{"compound": "γ-Si3N4", "space_group": "Fd-3m", "system": "+3% biaxial strain in the (111) plane, other dimensions held", "method": "PBEsol", "calculated band-gap energy [eV]": 2.62, "experimental value": "unstrained Si3N4 (γ, spinel, Fd-3m): band gap 5.05 eV"}
{"compound": "C14H28MnN6O4S2", "space_group": "P-1", "method": "r²SCAN+rVV10", "calculated band-gap energy [eV]": 2.91}